InSb-I by r²SCAN+D3(BJ)-ATM+SOC -> volume of the unit cell (8 atoms) 278.1 Å³